At the WC level, Sn2Ti3Zr3Si (P-62m, hexagonal) shows a calculated electronic band gap of 0.00 eV.
At the HSE03 level, AlMoTi2C2 (P3m1, trigonal) shows a calculated electronic band gap of 0.00 eV.
According to r2SCAN, Pb5Se4Te (R3m) (on the lattice of Hg5Se4Te) has a calculated electronic band gap of 0.16 eV.
According to HSE06, BeSeO4 (I-4) has a calculated electronic band gap of 6.64 eV.
At the HSE06+D3 level, Hf4SnS7Se3 (P3m1) (+1.6% uniaxial strain along [11-20]) shows a calculated electronic band gap of 1.27 eV.
According to PBEsol, BiLuO2 (R-3m, rhombohedral) has a calculated electronic band gap of 0.00 eV.
At the r²SCAN+U level, lithiomarsturite (LiCa2Mn2Si5O15H) shows a calculated electronic band gap of 3.81 eV.
According to PBEsol, the (10-10) surface of Mg3IrGa3Ge2 (P-62m) (11.8 Å film) has a calculated electronic band gap of 0.00 eV.
According to r²SCAN+rVV10, GdLiPo2 (R-3m, rhombohedral) has a calculated electronic band gap of 1.04 eV.
At the LDA level, Ga2InSc2N5 (I4mm, tetragonal) shows a calculated electronic band gap of 0.53 eV.
According to HISS, the (1 1 0) facet of CuNiCo (P4mm, tetragonal) (t_film = 6.9 Å) has a calculated electronic band gap of 0.00 eV.
At the B1WC level, AlSbO4 (P21/c, monoclinic) shows a calculated electronic band gap of 3.50 eV.
At the RS-DDH level, C9H5N (P-1, triclinic) (at a pressure of 1 GPa) shows a calculated electronic band gap of 4.95 eV.
According to r2SCAN, OsPdO4 (Cmmm, orthorhombic) has a calculated electronic band gap of 0.00 eV.
According to HSE06+D3(BJ), CdI2-type ZrTe2 (+2% [11-20] uniaxial strain, lateral dimensions fixed) has a calculated electronic band gap of 0.00 eV.
According to HSE06, Mg2RaSeS2 (Immm, orthorhombic) has a calculated electronic band gap of 2.96 eV.
At the HSE06 level, Ag2NaAsCl6 (R3, rhombohedral) shows a calculated electronic band gap of 4.12 eV.
According to HSE06, Zn3PBr2F (Pm) has a calculated electronic band gap of 2.80 eV.
At the HSE06 level, Al5PAs3Sb (R3m, rhombohedral) shows a calculated electronic band gap of 1.04 eV.
According to HSE06, CuPdO3 (P-1) has a calculated electronic band gap of 2.38 eV.
According to M05-2X, GaInCaTe4 (I-4, tetragonal) has a calculated electronic band gap of 3.50 eV.
According to HSE06, Si5C (P-6m2, hexagonal) has a calculated electronic band gap of 0.00 eV.
At the HSE06 level, LiCl·H2O (Cmcm, orthorhombic) shows a calculated electronic band gap of 7.04 eV.
According to r²SCAN+rVV10, Sc8Se3S4 (C2/m, monoclinic) has a calculated electronic band gap of 0.00 eV.